First-principles data

Ta3Mo5 in R32
functional: r2SCAN
volume of the conventional unit cell (hexagonal axes): 402.7 Å³
number of atoms in the cell: 24

HfSiC₂ in P3m1
functional: PET-OMat-S (machine-learned potential)
volume of the unit cell: 106.2 Å³
number of formula units Z: 2

Mg₂NiGa₃ in Pmm2
functional: r²SCAN+rVV10
volume of the conventional unit cell (Z = 1): 98.07 Å³

chalcopyrite copper gallium disulfide in I4̄2d
functional: MACE-MPA-0 (machine-learned potential)
unit-cell volume: 307.3 Å³
number of atoms in the cell: 16

CaZnO₂ in P3m1
functional: PET-OMat-S (machine-learned potential)
volume of the conventional unit cell (Z = 3): 144.2 Å³

Si₃Ge₂Sn in Imm2
functional: GFN1-xTB (tight binding)
conventional cell volume: 290.2 Å³
number of formula units Z: 2

Tl₆VO₅ in I4mm
functional: PBE+U
unit cell volume: 657.1 Å³
number of atoms in the cell: 24

Cs₂HfBr₂Cl₃I in Fmm2
functional: r2SCAN
cell volume: 1314 Å³
number of formula units Z: 4